DFT results

| Compound | Space group | System | Functional | Average surface stress (f_xx + f_yy)/2 (positive in tension) [N/m] |
|---|---|---|---|---|
| rhombohedral RbGdSe2(10-11) | R-3m | top layer half a layer of Rb, then Se | r²SCAN+rVV10 | 0.4 |
| Cu3TaTe3Se | R3m | (11-20) surface, ending in Te over half a plane of Cu and CuTaTeSe | r²SCAN+rVV10 | 0.2 |